DFT results

| crystal | space group | theory | result |
|---|---|---|---|
| Fe6Co3SiGe2 | No. 12 | r²SCAN | conventional cell volume 286.3 Å³; number of formula units Z 2 |
| Li2SnGeO4 | No. 8 | SevenNet-0 (machine-learned potential) | volume of the unit cell 203.5 Å³; number of formula units Z 2 |
| MgZnGa4N4F4 | No. 216 | SevenNet-0 (machine-learned potential) | volume of the unit cell 697.2 Å³; number of formula units Z 4; volume per atom 12.45 Å³ |
| PtAl2 | No. 123 | GGA-PBEsol | conventional cell volume 52.04 Å³; number of atoms in the cell 3; volume per atom 17.35 Å³ |